r²SCAN predicts that CsKMg4P4Rb2 in I4mm, tetragonal (+1% biaxial strain in the (100) plane) has a lowest optical phonon at the zone centre (negative if imaginary) of 61.24 cm⁻¹, a mean electronic relative permittivity of 5.523 and a long-wavelength refractive index (mean over directions) of 2.350.
MEAM (force field) gives NiV4 in C2/m, monoclinic (+3% biaxial strain in the (001) plane) a lowest optical phonon at the zone centre (negative if imaginary) of 146.7 cm⁻¹.
SevenNet-0 (machine-learned potential) predicts that Fe3Si2W in P4/mmm, tetragonal (+1.5% uniaxial strain along [100]) has a lowest optical phonon at the zone centre (negative if imaginary) of 96.78 cm⁻¹.
MACE-MPA-0 (machine-learned potential) predicts that BaILuO6 in P312, trigonal (+3% biaxial strain in the (0001) plane, other dimensions held) has a lowest optical phonon at the zone centre (negative if imaginary) of 71.54 cm⁻¹.
GGA-PBEsol gives AgAuLaMg in R3m, rhombohedral a lowest optical phonon at the zone centre (negative if imaginary) of 79.76 cm⁻¹, a resistivity from phonons at 300 K (in the basal plane) of 16.86 μΩ cm, a resistivity from phonons at 300 K (along c) of 37.95 μΩ cm, an electron-phonon coupling constant λ of 0.433 and an electrons' mean free path at 300 K of 6.097 nm.
r²SCAN predicts that Ru3Sb2Ti2 in R3m, rhombohedral has a lowest optical phonon at the zone centre (negative if imaginary) of 118.5 cm⁻¹.
vdW-DF2 gives AgGaHfPd in F-43m, cubic a lowest optical phonon at the zone centre (negative if imaginary) of 91.38 cm⁻¹.
rVV10 gives InBiSe in P21/m a lowest optical phonon at the zone centre (negative if imaginary) of 28.30 cm⁻¹.
GGA-PBEsol gives Cs2Mg2PSb in P4mm a lowest optical phonon at the zone centre (negative if imaginary) of 52.96 cm⁻¹.
SevenNet-0 (machine-learned potential) gives BaAu2GaGe in I-4m2 (-2.25% biaxial strain in the (110) plane, other dimensions held) a lowest optical phonon at the zone centre (negative if imaginary) of 43.82 cm⁻¹.
MACE-MPA-0 (machine-learned potential) gives Ni2P2Ta in P-3m1, trigonal a lowest optical phonon at the zone centre (negative if imaginary) of 114.7 cm⁻¹.
HSE predicts that AsNi5Si in P4/mmm, tetragonal (+0.5% uniaxial strain along [001]) has a lowest optical phonon at the zone centre (negative if imaginary) of 141.9 cm⁻¹.
WC predicts that Sc2C (discandium carbide) in P-3m1, trigonal (+1% biaxial strain in the (0001) plane, other dimensions held) has a lowest optical phonon at the zone centre (negative if imaginary) of 206.9 cm⁻¹.
PET-OMAD-S (machine-learned potential) predicts that orthorhombic NiGe in Pnma (+2% uniaxial strain along [001], other dimensions held) has a lowest optical phonon at the zone centre (negative if imaginary) of 97.49 cm⁻¹.
GGA-PBEsol gives Al2As3Ga in Imm2, orthorhombic (at 1 GPa) a lowest optical phonon at the zone centre (negative if imaginary) of 79.01 cm⁻¹, a mean lattice thermal conductivity at 300 K of 40.69 W/(m K) and a mean lattice thermal conductivity at 300 K with a single isotope of each element of 41.07 W/(m K).
GGA-PBEsol predicts that KCaP in P4/nmm has a lowest optical phonon at the zone centre (negative if imaginary) of 52.07 cm⁻¹, a mean electronic relative permittivity of 5.537 and a long-wavelength refractive index (mean over directions) of 2.353.
r²SCAN gives PtZn2 in P-3m1 (on the lattice of PtAu2) a lowest optical phonon at the zone centre (negative if imaginary) of 59.57 cm⁻¹.
HSE predicts that BaCaAu2 in P4/mmm has a lowest optical phonon at the zone centre (negative if imaginary) of 54.34 cm⁻¹.
GGA-PBEsol predicts that Ti2Pt2GeC in R3m has a lowest optical phonon at the zone centre (negative if imaginary) of 60.40 cm⁻¹.
MACE-MPA-0 (machine-learned potential) gives Nb5W2 in R-3m, rhombohedral (on the lattice of Ta2Nb5) a lowest optical phonon at the zone centre (negative if imaginary) of 113.8 cm⁻¹.
GGA-PBEsol predicts that GeSi7 in Cm, monoclinic (-1.6% biaxial strain in the (001) plane) has a lowest optical phonon at the zone centre (negative if imaginary) of 82.62 cm⁻¹.
GGA-PBEsol predicts that NbRh2 in Fd-3m, cubic has a lowest optical phonon at the zone centre (negative if imaginary) of -121.6 cm⁻¹.
MACE-MPA-0 (machine-learned potential) predicts that Mg2OSc6 in Fm-3m, cubic has a lowest optical phonon at the zone centre (negative if imaginary) of 73.75 cm⁻¹.
r²SCAN predicts that Ge2HgNiY in I-4m2, tetragonal has a lowest optical phonon at the zone centre (negative if imaginary) of 15.96 cm⁻¹.